GaAlPSb [#160] | PET-OMat-S (machine-learned potential) | unit-cell volume (hexagonal axes): 306.1 Å³ | number of formula units Z: 3 | volume per atom: 25.51 Å³
lanthanum monogermanide [#11] | SevenNet-l3i5 (machine-learned potential) | unit-cell volume (Z = 2): 108.7 Å³ | volume per atom: 27.19 Å³
TaVIr2 [#139] | DFT-r2SCAN | unit-cell volume: 118.8 Å³ | number of formula units Z: 2 | volume per atom: 14.86 Å³
C18H12Br5Fe2N6S6 [R3] | r2SCAN+rVV10 | unit-cell volume (hexagonal axes): 2195 Å³ | number of atoms in the cell: 147
Sr2PdCuAs2 [#187] | BLYP | unit-cell volume: 148.7 Å³ | number of atoms in the cell: 6
orthorhombic cesium tin bromide | LAK | unit-cell volume (Z = 4): 761.9 Å³
Sc4SiSe2S [Pmmm] | DFT-PBEsol | unit-cell volume: 152.3 Å³ | number of formula units Z: 1
Y3Fe2Cd [P4/mmm] | DFT-HSE06 (remark: doubtful) | unit-cell volume: 144.5 Å³ | number of formula units Z: 1